Calculated properties

| compound | symmetry | method | result |
|---|---|---|---|
| tetragonal Zr<sub>2</sub>GeSiO<sub>8</sub> | I-4, tetragonal | rigid-ion Morse (force field) | cell volume V (24 atoms) 246.0 Å³ |
| rhombohedral Li<sub>7</sub>N<sub>2</sub>F | R3m, rhombohedral | DFT-HSE06 | volume of the unit cell (hexagonal axes) 292.2 Å³; number of atoms in the cell 30 |
| orthorhombic TlVF<sub>8</sub> | Amm2, orthorhombic | PET-MAD-S 1.6 (machine-learned potential) | unit cell volume 266.8 Å³; number of atoms in the cell 20; volume per atom 13.34 Å³ |
| monoclinic Ta<sub>3</sub>Nb<sub>3</sub>C<sub>4</sub>N<sub>2</sub> | C2, monoclinic | PET-OMat-S (machine-learned potential) | unit cell volume 289.6 Å³; number of atoms in the cell 24 |